Formula & Symmetry & Theory & Result \\
\hline
Cu3GeS4 & I-42m & rev-vdW-DF2 & cell volume V (Z = 2) 296.5 Å³ \\
In3P2As & I4/mmm & r2SCAN & unit cell volume 258.3 Å³; number of formula units Z 2; volume per atom 21.53 Å³ \\
RuY & Pm-3m & PET-OMAD-S (machine-learned potential) & cell volume V 37.73 Å³; number of atoms in the cell 2 \\
TiKIO6 & P312 & r2SCAN & cell volume V 136.6 Å³; number of atoms in the cell 9; volume per atom 15.18 Å³ \\
Hf3Ge2 & P4/mbm & r2SCAN+rVV10 & unit cell volume (10 atoms) 185.7 Å³; volume per atom 18.57 Å³ \\
PtMgCdSb & F-43m & N12 & unit cell volume 308.7 Å³; number of formula units Z 4 \\
Ti4FeRu3Al8 & P-43m & MACE-MPA-0+D3(BJ) (machine-learned potential) & unit cell volume (16 atoms) 224.8 Å³; volume per atom 14.05 Å³ \\
InNaCs2F6 & Fm-3m & PET-OMAD-S (machine-learned potential) & conventional cell volume 700.3 Å³; number of atoms in the cell 40; volume per atom 17.51 Å³ \\